{"compound": "orthorhombic NiCu5Ge2", "space_group": "No. 55", "method": "DFT-r2SCAN", "Fermi-level density of states [per eV per atom]": 0.37}
{"compound": "hexagonal BaPdAs", "space_group": "No. 187", "method": "DFT-r2SCAN", "EPC constant λ": 0.49, "percentage of the electron-phonon coupling constant λ from the three lowest branches [%]": 50, "critical temperature for superconductivity [K]": 0.74, "Tc (anisotropic) [K]": 0.79, "McMillan superconducting critical temperature [K]": 0.83, "Allen–Dynes Tc [K]": 0.85}
{"compound": "BaZnF4(010)/InGaO3(11-20)", "method": "r2SCAN+rVV10 with HSE06 band edges", "hole barrier from the film into the substrate [eV]": -2.23, "electron barrier from the substrate into the film [eV]": 1.64}
{"compound": "orthorhombic Ta2WSi6", "space_group": "No. 21", "method": "DFT-r2SCAN", "interband part of Im ε(ω) at a photon energy of 0.5 eV": 41, "interband part of Im ε(ω) at a photon energy of 0.75 eV": 28, "interband part of Im ε(ω) at a photon energy of 1 eV": 14, "interband part of Im ε(ω) at a photon energy of 1.25 eV": 9.0, "interband part of Im ε(ω) at a photon energy of 1.5 eV": 12, "interband part of Im ε(ω) at a photon energy of 2 eV": 19}
{"compound": "B1 ErAs", "system": "holes", "method": "r2SCAN with spin–orbit coupling", "remark": "The undoped crystal's own electrons and holes change the coefficient by 10 μV/K or more up to 10²⁰ per cm³ at 300 K, up to 10²¹ at 600 K and up to 10²¹ at 900 K, and the second set's often at heavier doping and lower temperature too. Those values, of which some even have their sign reversed, hang on the overlap, and on giving electrons and holes the same relaxation time. r2SCAN can close a real gap. In the DFT code and without spin-orbit coupling, HSE06 gives these bands no gap", "thermopower at 600 K for a doping level of 1e+18 cm⁻³ [μV K⁻¹]": -14, "thermopower at 600 K for a doping level of 1e+19 cm⁻³ [μV K⁻¹]": -14, "thermopower at 600 K for a doping level of 1e+20 cm⁻³ [μV K⁻¹]": -12, "thermopower at 600 K for a doping level of 1e+21 cm⁻³ [μV K⁻¹]": 19}
{"compound": "La3AgSnSe7", "space_group": "P63", "system": "at 600 K", "method": "r2SCAN+rVV10", "lattice thermal conductivity κL of an individual 100 nm crystallite along the a axis [W/m·K]": 0.53, "lattice thermal conductivity along the b axis within a single 100 nm grain [W/m·K]": 0.53, "single-grain lattice thermal conductivity κl (c axis, 100 nm grain) [W/m·K]": 0.67}
{"compound": "monoclinic C12H8O2N4", "space_group": "No. 12", "method": "r2SCAN+rVV10", "E_form [eV/atom]": -0.01}
{"compound": "Ba2PaO4", "space_group": "Pbam", "method": "DFT-r2SCAN", "D_calc [g/cc]": 7.25, "energy above the convex hull of competing phases [meV per atom]": -5, "E_coh [eV/atom]": 6.45}
{"compound": "monoclinic Bi3AmS6", "space_group": "No. 11", "method": "r2SCAN+rVV10", "total DOS at the Fermi energy calculated with SOC [per eV per atom]": 0.31}
{"compound": "Ti3VN4", "space_group": "Pm-3m", "system": "at 600 K", "method": "DFT-r2SCAN", "remark": "metallic, and in good metals electrons carry most of the heat; the lattice part leaves out scattering by electrons, so may be too high", "lattice thermal conductivity κL [W/m·K]": 21, "lattice thermal conductivity κ_pure of isotopically pure material [W/m·K]": 21, "lattice thermal conductivity at a crystallite size of 100 nm [W/m·K]": 11, "lattice thermal diffusivity αL [mm²/s]": 5.1, "volumetric specific heat at constant volume [MJ/(m³ K)]": 4.06, "heat-capacity-weighted mean anharmonic linewidth relative to frequency (%)": 2.8}
{"compound": "BaAl5", "space_group": "P6/mmm", "system": "(20-21) surface", "method": "DFT-PBEsol", "work function φ [eV]": 3.30}
{"compound": "monoclinic Hg2InBi5", "space_group": "No. 8", "method": "r2SCAN+rVV10", "net magnetization [Bohr magnetons per atom]": 0.00}